First-principles data

According to MACE-MPA-0 (machine-learned potential), NbTa4Mo (C2/m) has a shear modulus (Hill average) of 48.84 GPa, a Young's modulus (Hill average) of 136.2 GPa, a Poisson's ratio (Hill average) of 0.394, a longitudinal speed of sound in a polycrystal of 4.426 km/s, a transverse speed of sound in a polycrystal of 1.850 km/s and an elastic Debye temperature of 239.1 K. At the SevenNet-0 (machine-learned potential) level, Ag2Ni4MoTi (P-4m2) shows a shear modulus (Hill average) of 42.99 GPa, a Young's modulus (Hill average) of 118.7 GPa, an elastic constant C11 of 200.5 GPa, an elastic constant C12 of 158.4 GPa, an elastic constant C13 of 139.1 GPa and an elastic constant C33 of 209.7 GPa. At the SevenNet-l3i5 (machine-learned potential) level, Fe2ZrSr3O9 (P4/mmm) shows a shear modulus (Hill average) of 69.97 GPa, a Young's modulus (Hill average) of 179.4 GPa, an elastic constant C11 of 244.2 GPa, an elastic constant C12 of 91.93 GPa, an elastic constant C13 of 80.70 GPa and an elastic constant C33 of 239.8 GPa. According to PET-OMAD-S (machine-learned potential), Ba2PCl (R-3m) has a shear modulus (Hill average) of 15.76 GPa, a Young's modulus (Hill average) of 40.08 GPa, an elastic constant C11 of 55.67 GPa, an elastic constant C12 of 19.37 GPa, an elastic constant C13 of 20.11 GPa and an elastic constant C33 of 37.43 GPa. According to PET-OMat-S (machine-learned potential), InAlCdS2Te2 (C2) has a shear modulus (Hill average) of 15.63 GPa, a Young's modulus (Hill average) of 39.60 GPa, a Poisson's ratio (Hill average) of 0.267, a longitudinal speed of sound in a polycrystal of 3.313 km/s, a transverse speed of sound in a polycrystal of 1.869 km/s and an elastic Debye temperature of 198.3 K. According to PET-MAD-S 1.6 (machine-learned potential), AlNaTe2 (P-4m2) has a shear modulus (Hill average) of 8.10 GPa, a Young's modulus (Hill average) of 22.24 GPa, an elastic constant C11 of 62.09 GPa, an elastic constant C12 of 7.29 GPa, an elastic constant C13 of 18.92 GPa and an elastic constant C33 of 48.57 GPa. At the PET-OMAD-S (machine-learned potential) level, In3ZrHf5Mg3 (P-1) shows a shear modulus (Hill average) of 36.61 GPa, a Young's modulus (Hill average) of 95.64 GPa, a highest zone-centre vibration of the computed cell of 265.3 cm⁻¹, an energy of mixing from MgZr2In and MgHf2In in the P4/mmm structure of -0.787 meV/atom, a Poisson's ratio (Hill average) of 0.306 and a longitudinal speed of sound in a polycrystal of 3.746 km/s. According to SevenNet-l3i5 (machine-learned potential), Ga4SiC4 (P63mc) has a shear modulus (Hill average) of 86.16 GPa, a Young's modulus (Hill average) of 217.1 GPa, an elastic constant C11 of 299.6 GPa, an elastic constant C12 of 120.0 GPa, an elastic constant C13 of 71.41 GPa and an elastic constant C33 of 247.4 GPa. At the GGA-PBEsol level, Ga7N2P5 (R3m) shows a shear modulus (Hill average) of 52.23 GPa, a Young's modulus (Hill average) of 132.8 GPa, an elastic constant C11 of 164.6 GPa, an elastic constant C12 of 64.92 GPa, an elastic constant C13 of 51.00 GPa and an elastic constant C33 of 209.6 GPa. According to PET-OMat-S (machine-learned potential), ZnCo2Sc2 (Immm) has a shear modulus (Hill average) of 37.60 GPa, a Young's modulus (Hill average) of 101.4 GPa, a Poisson's ratio (Hill average) of 0.348, a longitudinal speed of sound in a polycrystal of 5.295 km/s, a transverse speed of sound in a polycrystal of 2.556 km/s and an elastic Debye temperature of 341.1 K. At the PET-OMat-S (machine-learned potential) level, PtLa2Se (R-3m) shows a shear modulus (Hill average) of 20.48 GPa, a Young's modulus (Hill average) of 55.18 GPa, an elastic constant C11 of 84.71 GPa, an elastic constant C12 of 43.34 GPa, an elastic constant C13 of 46.71 GPa and an elastic constant C33 of 101.2 GPa. According to PET-OMAD-S (machine-learned potential), Nowotny–Juza CdLiAs has a shear modulus (Hill average) of 27.92 GPa, a Young's modulus (Hill average) of 70.12 GPa, an elastic constant C11 of 78.45 GPa, an elastic constant C12 of 32.52 GPa, an elastic constant C44 of 31.82 GPa and a Poisson's ratio (Hill average) of 0.256.